Within r²SCAN, Ag2BaF4 in I41/a is found to have a conduction-band effective mass parallel to the ab plane of 0.70 m_e and an electron effective mass along [001] of 0.75 m_e.
GaZn2RhCa in Imm2 was studied in r²SCAN, where its optical absorption per unit volume of a small spherical particle in water between 400 and 700 nm equals 24 μm²/μm³ and its optical absorption per unit volume of a small spherical particle in water between 700 and 1350 nm equals 5.0 μm²/μm³.
Within r²SCAN, Y10Au3As8O10 in I4 is found to have a Drude plasma frequency of 2.84 eV, an rms Fermi velocity ⟨v_F²⟩^(1/2) of 10.7 ×10⁵ m/s, a product of electrical resistivity ρ and carrier mean free path λ of 65.3 ×10⁻¹⁶ Ω m², a min. plasma freq. of 0.13 eV, an ωp,max of 3.48 eV and a resistivity × MFP along the best axis of 43.6 ×10⁻¹⁶ Ω m².
Au2In2SnSb in R3m was studied in GGA-PBEsol, where its V/N equals 24.3 A^3/atom.
Within r²SCAN, GaZnCuTa in Pmmm is found to have a spectral reflectance R(λ) at 450 nm of 47 %, a spectral reflectance R(λ) at 550 nm of 41 %, a spectral reflectance R(λ) at 633 nm of 40 % and a spectral reflectance R(λ) at 650 nm of 40 %.
mullite-type Mn2YO5 was studied in r2SCAN+U, where its thermal-conductivity-weighted median phonon mean free path Λ50 at 300 K (Boltzmann transport, r2SCAN with Hubbard U) equals 67.2 nm and its four-phonon contribution to the total scattering rate of heat-carrying phonons at 300 K (BTE, r2SCAN+U) equals 3.0 %.
Within r²SCAN, Zn2FeHf6 in P-62m is found to have a heat of formation of -0.10 eV atom⁻¹.
Within r²SCAN, Fe3Co2Pt3 in Immm is found to have a bulk modulus B of 211 GPa.
Within DD-r2SCANH with spin-orbit coupling, Mg3Se2S in Cmc21 is found to have an offset of the lowest direct gap above the band gap computed with DD-r²SCANH of 0.00 eV.
Within r2SCAN+rVV10, Ag3AsS3(11-20) on top of CaCd2P2(10-11) is found to have a work of separation of 0.89 J/m^2, a shortest film–substrate distance of 2.42 Å and an interfacial dipole of 0.86 eV.
AuPdSe4 in C2/m was studied in r²SCAN, where its density of states at the Fermi level equals 0.35 per eV per atom.
ULi4O5 in I4/m was studied in HSE, where its lowest zone-center optical phonon frequency (negative if imaginary) equals 159.1 cm⁻¹.
Within r²SCAN, Ag3SbO4 in P-43n (+2% uniaxial deformation along [110]) is found to have a V/N of 15.4 A^3/atom.
Within HSE06 with spin–orbit coupling, GaAs0.125Sb0.875/ZnTe, pseudomorphic on GaSb(110) (remark: this method failed a lab check: barrier for electrons) is found to have a conduction band step from GaAs0.125Sb0.875 to ZnTe of 0.805 eV.
P on N's site in ZnCN2 in I-42d (in equilibrium with the phases into which the crystal would decompose) was studied in r2SCAN with HSE06 band edges (remark: further charges may be stable), where its E_form (EF at midgap) equals 3.80 eV.
Electrons in Ca5Te4S in Immm was studied in HSE06 with spin–orbit coupling, where its thermoelectric power (TEP) at 600 K with doping of 1e+18 per cubic centimetre equals -570 μV/K, its thermoelectric power (TEP) at 600 K with doping of 1e+19 per cubic centimetre equals -373 μV/K, its thermoelectric power (TEP) at 600 K with doping of 1e+20 per cubic centimetre equals -184 μV/K and its thermoelectric power (TEP) at 600 K with doping of 1e+21 per cubic centimetre equals -59 μV/K.